Computed values

When Sc6Pd5Ge (Immm) is calculated with r²SCAN, the conventional cell volume (Z = 2) is 432.7 Å³.
We ran optB86b-vdW on CdNi (R-3m) and found that its unit cell volume (hexagonal axes, Z = 9) is 276.6 Å³.
When MoCrO6 (Pm) is calculated with PET-OMAD-S+D3(BJ) (machine-learned potential), the volume of the unit cell (8 atoms) is 113.5 Å³.
When Ga2BSb3 (P3m1) is calculated with PBE+D3(BJ), the cell volume V (Z = 1) is 152.2 Å³.
When TaAu (P4/mmm) is calculated with HSE12s, the unit cell volume (Z = 1) is 34.62 Å³.
When lead metastannate (P4mm) is calculated with r²SCAN, the volume of the unit cell (Z = 1) is 68.20 Å³ and the volume per atom is 13.64 Å³.
When Li2LaScCd2Sb4 (P-3m1) is calculated with GGA-PBEsol, the cell volume (Z = 1) is 257.7 Å³.
We ran GGA-PBEsol on Ti4AlAsN2 (P-6m2) and found that its unit cell volume (Z = 1) is 101.9 Å³.
We ran PET-OMAD-S (machine-learned potential) on Zn6SSe2Te3 (Pm) and found that its unit cell volume is 293.6 Å³ and its number of formula units Z is 1.
We ran GGA-PBEsol on ZrSnTaSe4Te2 (Cm) and found that its conventional cell volume (Z = 2) is 474.9 Å³.
We ran r2SCAN+rVV10 on MgZnO2 (R3m) and found that its unit cell volume (hexagonal axes) is 281.6 Å³ and its number of formula units Z is 6.
We ran rev-vdW-DF2 on ordered ScSn0.5Ge0.5SbTe4 (Pm) and found that its cell volume is 428.7 Å³, its number of atoms in the cell is 14 and its volume per atom is 30.62 Å³.
We ran SevenNet-0 (machine-learned potential) on LaBiFe2O6 (R3) and found that its cell volume (hexagonal axes, Z = 3) is 381.5 Å³.
We ran r²SCAN on Co7NiSi16 (Fm-3m) and found that its unit-cell volume (96 atoms) is 1204 Å³.
When lutetium tungstate (Pbcn) is calculated with r²SCAN, the unit-cell volume is 1374 Å³ and the number of formula units Z is 4.
We ran GGA-PBEsol on NaO3Cl (P21/m) and found that its conventional cell volume is 139.2 Å³ and its number of formula units Z is 2.